r2SCAN+U run on tetragonal LiFeF6 [P4_2nm] (remark: the magnetic order is undecided) finished: net moment = 0.38 μB/atom
DFT (PBE) run on hexagonal PrOs3B2 [P6/mmm] (remark: 4f moments left out) finished: net moment = 0.00 μB/atom
r2SCAN+U run on cubic lithium iron(III) oxide (LiFeO2) [Fd-3m] finished: net moment = 1.25 μB/atom
r2SCAN+rVV10 run on trigonal B2AsS [P-3m1] finished: net moment = 0.00 μB/atom
DFT (PBE) run on K4I3Br [Pm-3m] finished: net moment = 0.00 μB/atom
r2SCAN+rVV10 run on KLiBe2F6 [P21] finished: net moment = 0.00 μB/atom
r2SCAN meta-GGA run on ZnGeTeO6 [P42nm] finished: net moment = 0.00 μB/atom
r2SCAN+rVV10 run on ScCl2 [P-3m1] finished: net moment = 0.00 μB/atom
r2SCAN+rVV10 run on tetragonal ZnSb2 [I4_1/amd] finished: net moment = 0.00 μB/atom
r2SCAN+rVV10 run on hexagonal ScCoGeH2 [P-6m2] finished: net moment = 0.00 μB/atom
r2SCAN+rVV10 run on monoclinic cesium metaarsenite (CsAsO2) [P2_1] finished: net moment = 0.00 μB/atom
DFT (PBE) run on NiAs-type MgTe [P63/mmc] finished: net moment = 0.00 μB/atom
r2SCAN meta-GGA run on orthorhombic Hf2TiN4 [Imma] finished: net moment = 0.00 μB/atom
DFT (PBEsol) run on (001) monoclinic IrCo surface [C2/m], 12.9 Å film (remark: doubtful) finished: net moment = 0.65 μB/atom
r2SCAN meta-GGA run on rhombohedral Na2FeIO6 [R-3] finished: net moment = 0.00 μB/atom
r2SCAN meta-GGA run on monoclinic CaZr2Se4 [P2/m] finished: net moment = 0.00 μB/atom
r2SCAN meta-GGA run on tetragonal Cs2SrH4 [I4/mmm] finished: net moment = 0.00 μB/atom
r2SCAN+rVV10 run on orthorhombic bismuth tellurobromide (BiTeBr) [Pnma] finished: net moment = 0.00 μB/atom
r2SCAN meta-GGA run on tetragonal Na5GaO4 [P-4m2] finished: net moment = 0.00 μB/atom
r2SCAN meta-GGA run on tetragonal Pr3Ta2N6 [I4/mmm] (remark: 4f moments left out) finished: net moment = 0.00 μB/atom
r2SCAN meta-GGA run on orthorhombic Sc2Mo3Si4 [Pnma] finished: net moment = 0.00 μB/atom
rev-vdW-DF2 run on orthorhombic ScSCl [Pmmn] finished: net moment = 0.00 μB/atom
r2SCAN meta-GGA run on cubic Ba2AgTaO6 [Fm-3m] finished: net moment = 0.00 μB/atom
r2SCAN meta-GGA run on orthorhombic lithium hafnate (Li2HfO3) [Immm] finished: net moment = 0.00 μB/atom